{"compound": "Al3Pd4", "space_group": "Immm, no. 71", "method": "EAM (force field)", "remark": "doubtful: it relaxed to a cell whose proportions differ from the given one's by over 8%", "lowest optical phonon frequency at Γ (imaginary shown as negative) [cm⁻¹]": 45.97}
{"compound": "Ag3SrO4", "space_group": "Pm-3n, no. 223", "method": "DFT-r2SCAN", "modulus of rigidity [GPa]": 33.9, "tensile modulus [GPa]": 93.5, "negative ratio of transverse to axial strain": 0.38, "calculated density [g cm⁻³]": 7.09, "modulus of hydrostatic compression [GPa]": 129, "A^U": 0.03}